Simulation summary

- La$_{2}$YS$_{3}$ (I4/mmm): r²SCAN Y–S nearest-neighbor distance 2.76 Å, La–S nearest-neighbor distance 2.90 Å
- K$_{2}$NaScO$_{3}$ (Cmme): r²SCAN Sc–O nearest-neighbor distance 1.94 Å, Na–O nearest-neighbor distance 2.34 Å, K–O nearest-neighbor distance 2.79 Å
- AgAuF4 (Fddd): r²SCAN Au–F nearest-neighbor distance 1.95 Å, Ag–F nearest-neighbor distance 2.48 Å
- YPt2GaAl (I-4m2): r²SCAN Pt–Al nearest-neighbor distance 2.53 Å, Pt–Ga nearest-neighbor distance 2.53 Å, Y–Pt nearest-neighbor distance 3.13 Å
- CaGe$_{2}$As$_{2}$ (P4$_{2}$mc): r²SCAN Ge–As nearest-neighbor distance 2.41 Å, Ca–As nearest-neighbor distance 3.15 Å
- BaFe$_{2}$AsN$_{2}$ (P2$_{1}$/m): r²SCAN Fe–N nearest-neighbor distance 1.75 Å, Fe–As nearest-neighbor distance 2.40 Å, Ba–N nearest-neighbor distance 2.79 Å
- C$_{24}$H$_{26}$Cl$_{2}$CoN$_{4}$O$_{16}$ (P$\bar{1}$): r²SCAN+rVV10 H–O nearest-neighbor distance 0.97 Å, H–C nearest-neighbor distance 1.08 Å, N–O nearest-neighbor distance 1.30 Å, N–C nearest-neighbor distance 1.33 Å, C–O nearest-neighbor distance 1.34 Å, minimum C–C interatomic distance 1.37 Å
- Sr$_{2}$BiSe$_{4}$ (Pbam): r²SCAN+rVV10 Bi–Se nearest-neighbor distance 2.81 Å, Sr–Se nearest-neighbor distance 3.08 Å
- Sc$_{4}$Zr$_{5}$ (I4/mmm): r²SCAN minimum Zr–Zr interatomic distance 3.17 Å, Sc–Zr nearest-neighbor distance 3.21 Å
- Ba$_{6}$Y$_{2}$Al$_{4}$O$_{15}$ (P2/c): r²SCAN Al–O nearest-neighbor distance 1.73 Å, Y–O nearest-neighbor distance 2.22 Å, Ba–O nearest-neighbor distance 2.50 Å
- EuPdAt$_{4}$O$_{12}$ (C2): r²SCAN At–O nearest-neighbor distance 1.97 Å, Pd–O nearest-neighbor distance 1.98 Å, Eu–O nearest-neighbor distance 2.46 Å
- InGa$_{3}$ (Cmcm): r²SCAN minimum Ga–Ga interatomic distance 2.64 Å, In–Ga nearest-neighbor distance 3.03 Å
- HgAu$_{2}$Cl$_{8}$ (C2/c): r²SCAN+rVV10 Au–Cl nearest-neighbor distance 2.28 Å, Hg–Cl nearest-neighbor distance 2.67 Å
- SrLaCuSi$_{3}$ (Fmmm): r²SCAN Cu–Si nearest-neighbor distance 2.31 Å, La–Si nearest-neighbor distance 3.25 Å, Sr–Si nearest-neighbor distance 3.29 Å
- MnFe$_{14}$Al (Cmmm): r²SCAN minimum Fe–Fe interatomic distance 2.43 Å, Fe–Al nearest-neighbor distance 2.50 Å, Mn–Fe nearest-neighbor distance 2.50 Å
- La2Nb2N5 (C2/m): r²SCAN Nb–N nearest-neighbor distance 1.88 Å, La–N nearest-neighbor distance 2.49 Å
- C$_{16}$H$_{15}$ClN$_{4}$O$_{2}$ (P$\bar{1}$): r²SCAN+rVV10 C–H nearest-neighbor distance 1.08 Å, C–O nearest-neighbor distance 1.22 Å, C–N nearest-neighbor distance 1.34 Å, minimum C–C interatomic distance 1.35 Å, C–Cl nearest-neighbor distance 1.74 Å
- Cs2NaVO4 (P21/m): r²SCAN V–O nearest-neighbor distance 1.71 Å, Na–O nearest-neighbor distance 2.32 Å, Cs–O nearest-neighbor distance 3.04 Å
- NaLiSb2S4 (C2): r²SCAN Sb–S nearest-neighbor distance 2.45 Å, Li–S nearest-neighbor distance 2.68 Å, Na–S nearest-neighbor distance 2.85 Å
- Rb$_{4}$Au$_{6}$Se$_{3}$S$_{2}$ (P31m): r²SCAN+rVV10 Au–S nearest-neighbor distance 2.32 Å, Au–Se nearest-neighbor distance 2.43 Å, Rb–S nearest-neighbor distance 3.33 Å, Rb–Se nearest-neighbor distance 3.47 Å
- HfNbTe$_{4}$ (P2/m): r²SCAN+rVV10 Nb–Te nearest-neighbor distance 2.82 Å, Hf–Te nearest-neighbor distance 2.86 Å
- K$_{4}$Pa$_{3}$SnO$_{12}$ (Im$\bar{3}$m): r²SCAN Sn–O nearest-neighbor distance 2.11 Å, Pa–O nearest-neighbor distance 2.15 Å, K–O nearest-neighbor distance 3.03 Å
- NdCd (Pm-3m): r²SCAN Nd–Cd nearest-neighbor distance 3.33 Å
- RbRe$_{3}$Cl$_{10}$ (C2/m): r²SCAN+rVV10 Re–Cl nearest-neighbor distance 2.27 Å, Rb–Cl nearest-neighbor distance 3.20 Å